AuAs$_2$OF$_{11}$ (P1), intermediate defect pair; PET-OMat-S (machine-learned potential) (remark: doubtful: it includes the strain energy of another functional's geometry); E$_{int}$ of the pair (< 0 for attraction) -0.106 eV
Ba5CaSi12 (Cm), close pair; DFT (r2SCAN) (remark: doubtful: the result may have an error that comes from the set-up or the analysis); E$_{int}$ of the pair (< 0 for attraction) -0.303 eV